Calculated properties

- AsMgSe3 (R-3): r²SCAN+rVV10 E_exf 16.1 meV/Å², energy per atom required to isolate a layer from the bulk 59 meV atom⁻¹, monolayer E_vac − E_VBM 6.38 eV, monolayer electron affinity χ 4.60 eV, monolayer thickness t (top to bottom atomic plane) 3.51 Å
- AsBePSn (Cc): r2SCAN meta-GGA pressure coefficient of the highest-frequency mode 13.9 cm-1/GPa, Grüneisen parameter of the highest-frequency mode 1.82, minimum mode Grüneisen parameter for frequencies at or above 50 cm-1 -0.6, bulk modulus of elasticity 73 GPa
- Cd3SeTe5Zn3 (P3m1), uniaxially strained by +3% along [0001], zero transverse strain: DFT (PBEsol) softest optical mode frequency at q = 0 (negative if unstable) 21.37 cm⁻¹
- orthorhombic SSn (Pnma), (100) in-plane biaxial strain of -2%: HSEsol calculated Eg^dir 1.559 eV [measured: unstrained SSn (orthorhombic, Pnma): smallest direct gap = 1.3 eV]
- Cl (Pbca): HSE12s calculated E_gap 4.3 eV
- B4Ir4Sc (P42/nmc): r2SCAN meta-GGA Drude plasma frequency 3.76 eV, root-mean-square Fermi velocity 3.92 ×10⁵ m/s, ρ·λ 15.0 ×10⁻¹⁶ Ω m², smallest intraband plasma frequency 2.75 eV, maximum Drude plasma frequency 4.18 eV, ρ0λ along the best axis 12.5 ×10⁻¹⁶ Ω m²
- Na2InBiI6 (R3): HSE06 hybrid DFT atomic volume 43 A^3/atom
- HfPt3Si4Y2 (P-4m2): r2SCAN meta-GGA DOS at the Fermi level 0.32 per eV per atom